Q: What does r2SCAN+U give for AgNiRuF6 [P-31c]?
A: The u_rms of Ag along c at 298 K is 0.108 Å, the rms displacement of Ag perpendicular to c at 298 K is 0.130 Å, the u_rms of Ni along c at 298 K is 0.131 Å, the rms displacement of Ni perpendicular to c at 298 K is 0.100 Å, the u_rms of Ru along c at 298 K is 0.123 Å and the rms displacement of Ru perpendicular to c at 298 K is 0.095 Å.

Q: What does r2SCAN+rVV10 give for K1 Ni1 P1 S4 [P42/mnm, #136]?
A: The u_rms of K along c at 298 K is 0.169 Å, the rms displacement of K perpendicular to c at 298 K is 0.205 Å, the u_rms of Ni along c at 298 K is 0.148 Å, the rms displacement of Ni perpendicular to c at 298 K is 0.145 Å, the u_rms of P along c at 298 K is 0.149 Å and the rms displacement of P perpendicular to c at 298 K is 0.156 Å.

Q: What does DFT (r2SCAN) give for Au1 Rb3 Si4 [Pmmn, #59]?
A: The root mean square displacement (RMSD) of Si along the crystallographic a axis at 298 K is 0.152 Å, the root-mean-square displacement of silicon atoms along b at 298 K is 0.150 Å and the u_rms of Si along c at 298 K is 0.110 Å.

Task: estimate the r2SCAN+rVV10 result for As2 Pd3 S8 [P-3m1, #164].
Answer: u_rms of Pd along c at 298 K 0.115 Å, rms displacement of Pd perpendicular to c at 298 K 0.111 Å, u_rms of As along c at 298 K 0.104 Å, rms displacement of As perpendicular to c at 298 K 0.127 Å, u_rms of S along c at 298 K 0.124 Å and rms displacement of S perpendicular to c at 298 K 0.142 Å

Q: What does DFT (r2SCAN) give for N3 Sr2 Ta1 [C2/c, #15]?
A: The root mean square displacement (RMSD) of N along the crystallographic a axis at 298 K is 0.110 Å, the root-mean-square displacement of nitrogen atoms along b at 298 K is 0.098 Å and the u_rms of N along c at 298 K is 0.098 Å.

Task: estimate the DFT (r2SCAN) result for Nb3 S6 Sn1 [P63/mcm, #193].
Answer: u_rms of Sn along c at 298 K 0.122 Å, rms displacement of Sn perpendicular to c at 298 K 0.114 Å, u_rms of Nb along c at 298 K 0.074 Å, rms displacement of Nb perpendicular to c at 298 K 0.063 Å, u_rms of S along c at 298 K 0.081 Å and rms displacement of S perpendicular to c at 298 K 0.075 Å

Q: What does r2SCAN+rVV10 give for γ-SeO2 [Pmc21, #26]?
A: The root mean square displacement (RMSD) of Se along the crystallographic a axis at 298 K is 0.106 Å, the root-mean-square displacement of selenium atoms along b at 298 K is 0.110 Å, the u_rms of Se along c at 298 K is 0.109 Å, the root mean square displacement (RMSD) of O along the crystallographic a axis at 298 K is 0.129 Å, the root-mean-square displacement of oxygen atoms along b at 298 K is 0.137 Å and the u_rms of O along c at 298 K is 0.135 Å.

Task: estimate the DFT (r2SCAN) result for Be1 Hg1 Se2 [Pna21, #33].
Answer: root mean square displacement (RMSD) of Se along the crystallographic a axis at 298 K 0.103 Å, root-mean-square displacement of selenium atoms along b at 298 K 0.099 Å and u_rms of Se along c at 298 K 0.098 Å

Task: estimate the DFT (r2SCAN) result for rhombohedral NdAl3(BO3)4.
Answer: u_rms of Nd along c at 298 K 0.072 Å, rms displacement of Nd perpendicular to c at 298 K 0.070 Å, u_rms of Al along c at 298 K 0.062 Å, rms displacement of Al perpendicular to c at 298 K 0.058 Å, u_rms of B along c at 298 K 0.071 Å and rms displacement of B perpendicular to c at 298 K 0.060 Å

Task: estimate the DFT (r2SCAN) result for Pd1 Y3 [Pnma, #62].
Answer: root mean square displacement (RMSD) of Y along the crystallographic a axis at 298 K 0.102 Å, root-mean-square displacement of yttrium atoms along b at 298 K 0.109 Å, u_rms of Y along c at 298 K 0.107 Å, root mean square displacement (RMSD) of Pd along the crystallographic a axis at 298 K 0.096 Å, root-mean-square displacement of palladium atoms along b at 298 K 0.134 Å and u_rms of Pd along c at 298 K 0.121 Å

Task: estimate the DFT (r2SCAN) result for Ba1 Cu2 F7 [C2/c, #15].
Answer: root mean square displacement (RMSD) of F along the crystallographic a axis at 298 K 0.107 Å, root-mean-square displacement of fluorine atoms along b at 298 K 0.112 Å and u_rms of F along c at 298 K 0.118 Å

Task: estimate the DFT (r2SCAN) result for Al3 B4 O12 Sn1 [R32, #155].
Answer: u_rms of O along c at 298 K 0.078 Å and rms displacement of O perpendicular to c at 298 K 0.068 Å

Task: estimate the DFT (r2SCAN) result for Bi1 Ir1 Mg1 O6 [P-31c, #163].
Answer: u_rms of Bi along c at 298 K 0.097 Å, rms displacement of Bi perpendicular to c at 298 K 0.062 Å, u_rms of Mg along c at 298 K 0.085 Å, rms displacement of Mg perpendicular to c at 298 K 0.083 Å, u_rms of Ir along c at 298 K 0.064 Å and rms displacement of Ir perpendicular to c at 298 K 0.054 Å

Q: What does DFT (r2SCAN) give for K3TaF8 [P63mc]?
A: The u_rms of K along c at 298 K is 0.137 Å, the rms displacement of K perpendicular to c at 298 K is 0.140 Å, the u_rms of Ta along c at 298 K is 0.115 Å, the rms displacement of Ta perpendicular to c at 298 K is 0.105 Å, the u_rms of F along c at 298 K is 0.161 Å and the rms displacement of F perpendicular to c at 298 K is 0.156 Å.

Task: estimate the DFT (r2SCAN) result for Na2 O7 Te2 [Imma, #74].
Answer: root mean square displacement (RMSD) of O along the crystallographic a axis at 298 K 0.086 Å, root-mean-square displacement of oxygen atoms along b at 298 K 0.098 Å and u_rms of O along c at 298 K 0.089 Å

Task: estimate the r2SCAN+U result for Co1 La1 O6 Te1 [P312, #149].
Answer: u_rms of O along c at 298 K 0.086 Å and rms displacement of O perpendicular to c at 298 K 0.081 Å